Simulation summary

r2SCAN+rVV10 predicts that Mg4 Mn1 N8 Ta3 in No. 166 has a DOS within ~0.4 eV of E_F of 0.254 states/eV per atom, a DOS spin polarization near E_F of 31.53 % and a largest on-site spin moment of 3.964 μ_B. DFT (PBEsol) gives Co7 Ir5 in No. 25 a DOS within ~0.4 eV of E_F of 1.177 states/eV per atom, a DOS spin polarization near E_F of -6.66 % and a largest on-site spin moment of 1.804 μ_B.